Simulation summary

crystal & symmetry & system & method & remark & result \\
\hline
wurtzite zinc monoxide & - & Li–Si complex (Li$_{\mathrm{Zn}}$–Si$_{\mathrm{Zn}}$) & r²SCAN & Li_Zn probably holds its hole too weakly here & pairing energy (positive if bound) for Li$_{\mathrm{Zn}}$′ + Si$_{\mathrm{Zn}}^{••}$ ⇌ (Li$_{\mathrm{Zn}}$–Si$_{\mathrm{Zn}}$)$^{•}$ 1.05 eV \\
baddeleyite-type hafnium(IV) oxide & - & Ca–La complex (Ca$_{\mathrm{Hf}}$–La$_{\mathrm{Hf}}$) & PBE0 & - & pairing energy (positive if bound) for Ca$_{\mathrm{Hf}}$′′ + La$_{\mathrm{Hf}}$′ ⇌ (Ca$_{\mathrm{Hf}}$–La$_{\mathrm{Hf}}$)′′′ -0.30 eV \\
α-aluminum(III) oxide & R$\bar{3}$c & Zn–vacancy complex (Zn$_{\mathrm{Al}}$–v$_{\mathrm{Al}}$) & HSE06 & Zn_Al–v_Al(0) can rearrange into a lower defect; Zn_Al–v_Al can rearrange into a lower defect; v_Al can rearrange into a lower defect & pairing energy (positive if bound) for neutral defects 0.70 eV \\
α-gallium mononitride & - & In–Ga complex (In$_{\mathrm{Ga}}$–Ga$_{\mathrm{i}}$) & HSE06 & - & pairing energy (positive if bound) for In$_{\mathrm{Ga}}^{×}$ + Ga$_{\mathrm{i}}^{•••}$ ⇌ (In$_{\mathrm{Ga}}$–Ga$_{\mathrm{i}}$)$^{•••}$ 0.18 eV; pairing energy (positive if bound) for In$_{\mathrm{Ga}}^{×}$ + Ga$_{\mathrm{i}}^{•}$ ⇌ (In$_{\mathrm{Ga}}$–Ga$_{\mathrm{i}}$)$^{•}$ 0.16 eV \\